Simulation summary

LaAu2Zn2 [I4/mmm] was studied in r²SCAN, where its ΔHf equals -0.62 eV/atom.

Within r²SCAN, HfNb2C2 [Immm] is found to have a ΔHf of -0.79 eV/atom.

Within r2SCAN+rVV10, KSrPuCl6 [P-31c] is found to have a ΔHf of -2.55 eV/atom.

Within r²SCAN, HfTaC2 [Fd-3m] is found to have a ΔHf of -0.93 eV/atom.

Nb4Mo2Si3Ge [Cm] was studied in HSE06 (remark: doubtful: it includes the strain energy of another functional's geometry), where its ΔHf equals -0.58 eV/atom.

Within r2SCAN+rVV10, tetragonal AgInSe2 is found to have a ΔHf of -0.50 eV/atom. In experiments on AgInSe2 (I-42d), the formation enthalpy is -241.8 kJ/mol.

SrLa2S2H4 [I4/mmm] was studied in SevenNet-0 (machine-learned potential), where its ΔHf equals -1.25 eV/atom.

Within r²SCAN, Y15Ga3TeS11 [P1] is found to have a ΔHf of -1.94 eV/atom.

VWTiRu [F-43m] was studied in HSE06 (remark: doubtful: it includes the strain energy of another functional's geometry), where its ΔHf equals -0.13 eV/atom.

CsPbAsO4 [P21/m] was studied in r²SCAN, where its ΔHf equals -1.63 eV/atom.

Within r²SCAN, Na3Dy3PaS8 [R-3m] is found to have a ΔHf of -2.08 eV/atom.

Within MACE-MPA-0 (machine-learned potential), VMnCd [I4mm] is found to have a ΔHf of 0.15 eV/atom.

Within r2SCAN+rVV10, Ti5CO5 [C2/m] is found to have a ΔHf of -2.71 eV/atom.

Within r²SCAN, Rb2NiSe3 [P21/m] is found to have a ΔHf of -0.89 eV/atom.

Within r2SCAN+U, RbCeCoF6 [Imma] is found to have a ΔHf of -3.39 eV/atom.

Within r2SCAN+U+rVV10, Tl4MnBr6 [P4/mnc] is found to have a ΔHf of -1.05 eV/atom.

Within r²SCAN, K4SnGeSe2Te2 [Pm] is found to have a ΔHf of -0.93 eV/atom.

Within r²SCAN, Fe6AlSi [Cmmm] is found to have a ΔHf of -0.19 eV/atom.

Within r2SCAN+rVV10, K6MnS4 [P63mc] is found to have a ΔHf of -1.32 eV/atom.

KAg2RhCl6 [R-3] was studied in r2SCAN+rVV10, where its ΔHf equals -1.07 eV/atom.

Within r2SCAN+U, Na2Cu5Si4O14 [P-1] is found to have a ΔHf of -2.07 eV/atom.

Within r²SCAN, MnFeHfN3 [P21/m] is found to have a ΔHf of -0.89 eV/atom.

Within r2SCAN+rVV10, HgCd3STe3 [Amm2] is found to have a ΔHf of -0.45 eV/atom.

Within r2SCAN+rVV10, FeHfZrS5 [P21/m] is found to have a ΔHf of -1.46 eV/atom.